DFT results

compound & symmetry & system & functional & remark & result \\
\hline
Ba$_{2}$BN$_{2}$F & Pnma & Si replacing B ($\mathrm{Si_{B}}$) & r2SCAN with HSE06 band edges & - & transition level above valence band (+1/0) 1.18 eV; transition level below conduction band (+1/0) 2.52 eV; transition level above valence band (0/-1) 1.97 eV; transition level below conduction band (0/-1) 1.72 eV; transition level above valence band (-1/-2) 3.51 eV \\
Al$_{2}$Ag$_{2}$Te$_{3}$Se & C2 & - & r2SCAN+rVV10 & - & mean on site force constant (Ag) 50 N/m; mean on site force constant (Al) 143 N/m; mean on site force constant (Te) 124 N/m; mean on site force constant (Se) 127 N/m \\
NbIr2Pt & P4/mmm & - & r2SCAN & - & reflectance (450 nm) 65 %; reflectance (550 nm) 63 %; reflectance (633 nm) 62 %; reflectance (650 nm) 62 % \\
Sb2Se2S & R3m & electrons & r2SCAN + spin-orbit coupling & The undoped crystal's own electrons and holes change the coefficient by 10 μV/K or more up to 10¹⁸ per cm³ at 600 K and up to 10¹⁹ at 900 K, and the second set's often at heavier doping and lower temperature too. Those values hang on the gap, and on giving electrons and holes the same relaxation time. r2SCAN usually makes a gap too narrow. HSE06 gives these bands a gap of 0.55 eV & Seebeck coefficient at 900 K (doping 1e+18 per cm³) -29 μV/K; Seebeck coefficient at 900 K (doping 1e+19 per cm³) -201 μV/K; Seebeck coefficient at 900 K (doping 1e+20 per cm³) -173 μV/K; Seebeck coefficient at 900 K (doping 1e+21 per cm³) -112 μV/K \\